Computed values

1. rhombohedral Ti2RhN (No. 166), (11-20) facet, thickness t = 7.3 Å: MACE-MPA-0 (machine-learned potential) E_surf 2.2 J m-2
2. α-Si3N4 (No. 159), Fe_{i} center, under the most favorable growth conditions for the defect: r2SCAN with HSE06 band edges (remark: further charges may be stable) formation energy at the VBM for charge state +3 -1.31 eV, formation energy at the VBM for charge state +2 -1.62 eV, formation energy at the VBM for charge state +1 0.16 eV, formation energy at the VBM for charge state 0 5.01 eV, formation energy at the VBM for charge state -1 9.88 eV, formation energy at the VBM for charge state -2 14.46 eV
3. orthorhombic Ir3Zn5 (No. 65): r²SCAN 5d orbital population per Ir atom (occupied states) 8.5, Ir 5d-band center vs. EF (occupied states) -2.43 eV, 3d orbital population per Zn atom (occupied states) 10, Zn 3d-band center vs. EF (occupied states) -7.29 eV
4. orthorhombic ordered Sc0.25In0.5Al0.25N (No. 65), external pressure of 1.5 GPa: MACE-MPA-0 (machine-learned potential) V/N 11 Å^3/atom
5. cubic Nb6NiIr (No. 200): r²SCAN Vzz at the Nb nucleus 11.3 ×10²¹ V/m², Nb-site field-gradient asymmetry parameter 0.47, unsigned quadrupole coupling constant (QCC) of Nb 87.3 MHz, maximum niobium nuclear quadrupole resonance (NQR) frequency 14.3 MHz, Vzz at the Ni nucleus 0.00 ×10²¹ V/m², Vzz at the Ir nucleus 0.00 ×10²¹ V/m²
6. Pu3Br3F5 (P-62m): r2SCAN+rVV10 shortest Pu–F distance 2.37 Å, shortest Pu–Br distance 2.89 Å
7. orthorhombic Cs3RhO3 (No. 63): r2SCAN+rVV10 shortest Rh–O distance 1.83 Å, shortest Cs–O distance 2.94 Å
8. orthorhombic CoB (No. 62), [001], [010] shear strain component = +3%: HSE06 lowest ω_opt(Γ) (< 0 if imaginary) 189.0 1/cm
9. monoclinic Ag3Ni2PtO6 (No. 12): r2SCAN+U DOS(EF) (with SOC) 0.44 per eV per atom
10. Sr2InTaO6 (P21/c), Ni on Ta's site: r2SCAN with HSE06 band edges (2-/3-) defect level above the top of the valence band 3.04 eV, (2-/3-) defect level below the bottom of the conduction band 2.80 eV
11. Hf2TiSe4Te2 (C2/m), sheet, 2 layers: r2SCAN+D3(BJ) DOS within ~0.2 eV of EF 0.229 states/eV per atom
12. orthorhombic LiRhF4 (No. 65): r2SCAN+D3(BJ) (remark: without LO-TO splitting) ω_max(Γ) 578 1/cm